Computed values

At the r2SCAN level, LaBiO4 (P21/c, monoclinic) shows an elastic constant C46 of 2.1 GPa.
According to r2SCAN, La2Ir2Al3 (C2/m, monoclinic) has an elastic constant C44 of 78.0 GPa, an elastic constant C55 of 49.8 GPa, an elastic constant C66 of 22.7 GPa, an elastic constant C15 of -2.0 GPa, an elastic constant C25 of -1.6 GPa and an elastic constant C35 of 23.0 GPa.
At the r2SCAN level, Sc4SiTe2S (P2/m, monoclinic) shows an elastic constant C44 of 62.2 GPa, an elastic constant C55 of 60.8 GPa, an elastic constant C66 of 52.6 GPa, an elastic constant C15 of -15.7 GPa, an elastic constant C25 of 16.3 GPa and an elastic constant C35 of 0.3 GPa.
At the r2SCAN level, Y2Co2Te (P63/mmc, hexagonal) shows an elastic constant C11 of 135 GPa, an elastic constant C12 of 55.4 GPa, an elastic constant C13 of 53.4 GPa, an elastic constant C33 of 152 GPa and an elastic constant C44 of 44.6 GPa.
At the r2SCAN level, Sr3Ru2Sn7 (Cmmm, orthorhombic) shows an elastic constant C11 of 82.7 GPa, an elastic constant C12 of 54.2 GPa, an elastic constant C13 of 40.3 GPa, an elastic constant C22 of 111 GPa, an elastic constant C23 of 40.1 GPa and an elastic constant C33 of 95.0 GPa.
According to r2SCAN, Ti4Pd (I4/mmm, tetragonal) has an elastic constant C11 of 166 GPa, an elastic constant C12 of 109 GPa, an elastic constant C13 of 106 GPa, an elastic constant C33 of 164 GPa, an elastic constant C44 of 62.2 GPa and an elastic constant C66 of 45.0 GPa.
At the r2SCAN level, Ti6IrAs2 (P-62m) shows an elastic constant C11 of 250 GPa, an elastic constant C12 of 119 GPa, an elastic constant C13 of 99.3 GPa, an elastic constant C33 of 187 GPa and an elastic constant C44 of 96.5 GPa.
According to r²SCAN+U, Sn2VF6 (C2/c) (remark: elastically unstable) has an elastic constant C44 of 8.1 GPa, an elastic constant C55 of 11.1 GPa, an elastic constant C66 of 16.0 GPa, an elastic constant C15 of -5.7 GPa, an elastic constant C25 of -2.5 GPa and an elastic constant C35 of 9.9 GPa.